When orthorhombic Sn₅Y in Pmmn is calculated with DFT-r2SCAN, the bandgap calculated with spin–orbit coupling (SOC) is 0.00 eV. We ran DFT-r2SCAN on CaLaRu2Ge2 in P4mm and found that its ωp is 2.65 eV, its rms electron group velocity at EF is 2.96 ×10⁵ m/s, its interconnect figure of merit ρλ is 22.6 ×10⁻¹⁶ Ω m², its minimum plasma energy ħω_p is 2.61 eV, its largest principal value of ωp is 2.66 eV and its ρλ product along the best axis is 22.0 ×10⁻¹⁶ Ω m².